Calculated properties

formula; symmetry; method; remark; result
TaMo5; P-1; PBEsol+DMFT; -; electronic specific heat coefficient 8.118 mJ/(mol K²)
GeSi2As3; C2/m; r2SCAN+rVV10; -; "isochoric molar heat capacity at 50 K 34.8 J/(mol K); isochoric molar heat capacity at 100 K 74.4 J/(mol K); isochoric molar heat capacity at 200 K 116.4 J/(mol K); isochoric molar heat capacity at 298 K 132.0 J/(mol K); isochoric molar heat capacity at 600 K 144.6 J/(mol K); isochoric molar heat capacity at 1000 K 147.6 J/(mol K)"
PtNi8; I4/mmm; PBEsol+DMFT; -; electronic specific heat coefficient 158.22 mJ/(mol K²)
SrAu3Ge; I4mm; r2SCAN; -; "formation energy relative to the convex hull 19 meV per atom; cohesive energy 3.72 eV atom⁻¹; DOS(EF) 0.39 per eV per atom; unrenormalised electronic heat capacity coefficient 4.65 mJ/(mol K²); mass per unit volume 11.2 g/cm³; formation energy with SOC -0.538 eV atom⁻¹"
CsCOF3; P21/c; r2SCAN; -; "isochoric molar heat capacity at 50 K 53.4 J/(mol K); isochoric molar heat capacity at 100 K 70.2 J/(mol K); isochoric molar heat capacity at 200 K 90.6 J/(mol K); isochoric molar heat capacity at 298 K 106.8 J/(mol K); isochoric molar heat capacity at 600 K 132.0 J/(mol K); isochoric molar heat capacity at 1000 K 142.2 J/(mol K)"
Mg2Ag7Al2; Imm2; r2SCAN; -; "formation energy relative to the convex hull 56 meV per atom; cohesive energy 2.86 eV atom⁻¹; DOS(EF) 0.21 per eV per atom; unrenormalised electronic heat capacity coefficient 5.4 mJ/(mol K²); mass per unit volume 7.45 g/cm³"
La2NiO2; I4/mmm; PBEsol+DMFT; doubtful: the cell's symmetry or starting geometry may have kept it from a lower structure; electronic specific heat coefficient 40.815 mJ/(mol K²)
KBe2B3O7; C2/c; r2SCAN; -; "isochoric molar heat capacity at 50 K 26 J/(mol K); isochoric molar heat capacity at 100 K 66 J/(mol K); isochoric molar heat capacity at 200 K 129 J/(mol K); isochoric molar heat capacity at 298 K 178 J/(mol K); isochoric molar heat capacity at 600 K 260 J/(mol K); isochoric molar heat capacity at 1000 K 296 J/(mol K)"
MgMn2O4; I41/amd; r2SCAN+U; -; "isochoric molar heat capacity at 50 K 10.5 J/(mol K); isochoric molar heat capacity at 100 K 42.0 J/(mol K); isochoric molar heat capacity at 200 K 98.0 J/(mol K); isochoric molar heat capacity at 298 K 129.5 J/(mol K); isochoric molar heat capacity at 600 K 161.0 J/(mol K); isochoric molar heat capacity at 1000 K 169.4 J/(mol K)"
Ti7TaC8; Fm-3m; r2SCAN; -; "vib. entropy (50 K) 5 J/(mol K); vib. entropy (100 K) 30 J/(mol K); vib. entropy (200 K) 118 J/(mol K); vib. entropy (298 K) 213 J/(mol K); vib. entropy (600 K) 438 J/(mol K); vib. entropy (1000 K) 630 J/(mol K)"
TmRhGe; Pnma; r2SCAN; -; "formation energy relative to the convex hull 0.0 meV per atom; DOS(EF) 0.36 per eV per atom; unrenormalised electronic heat capacity coefficient 2.55 mJ/(mol K²); mass per unit volume 10.58 g/cm³"
K2MnTe2; Ibam; r2SCAN+rVV10; -; "isochoric molar heat capacity at 50 K 64.0 J/(mol K); isochoric molar heat capacity at 100 K 100.5 J/(mol K); isochoric molar heat capacity at 200 K 117.5 J/(mol K); isochoric molar heat capacity at 298 K 121.5 J/(mol K); isochoric molar heat capacity at 600 K 124.0 J/(mol K); isochoric molar heat capacity at 1000 K 124.5 J/(mol K)"